When a Pr12AlGe8Si3(001) slab [Amm2, #38] is calculated with RPBE, the RPBE ΔE_ads(*N) is -0.67 eV.

We ran DFT (PBEsol) on the (0001) surface of SrPd6Sn4 [P-6m2] and found that its surface energy per unit area is 1.09 J m-2.

When Cu6Zn2N [Fm-3m, #225] is calculated with PET-OMat-S (machine-learned potential), the Hill-averaged shear modulus G_H is 29.85 GPa, the Hill-averaged Young's modulus is 83.00 GPa, the stiffness matrix element C11 is 158.4 GPa, the stiffness matrix element C12 is 110.4 GPa, the stiffness matrix element C44 is 34.51 GPa and the ν (Hill average) is 0.391.

When CsCuSnF6 [P312] is calculated with r2SCAN meta-GGA, the enthalpy of formation is -2.46 eV atom⁻¹.

We ran r²SCAN+U on CrV(PO4)2F2 [P-1] (at 300 K) and found that its lattice heat conductivity is 9.5 W m⁻¹ K⁻¹, its lattice thermal conductivity without isotope scattering is 9.5 W m⁻¹ K⁻¹, its lattice thermal conductivity at a grain size of 100 nm is 6.8 W m⁻¹ K⁻¹, its lattice thermal diffusivity (D_lat) is 4.0 mm²/s, its heat capacity at constant volume (C_v) is 2.37 MJ/(m³ K) and its specific-heat-weighted anharmonic phonon linewidth in percent of frequency is 1.3.

When Ba4InSbO8 [Cmmm, #65] is calculated with r2SCAN meta-GGA, the magnitude of C_Q(Sb) is 34.0 MHz and the highest NQR transition frequency for Sb is 10.1 MHz.

We ran r²SCAN+U on BiMn2O2(PO4) [Pnma, #62] (at a temperature of 300 K) and found that its κ-weighted median phonon group velocity for transport along the least conductive direction is 1.8 km/s.

When RuPdAl2 [P4/mmm, #123] is calculated with WC (remark: doubtful: it includes the strain energy of another functional's geometry), the formation energy referenced to the Pm-3m phases of PdAl and RuAl is -86.34 meV per atom.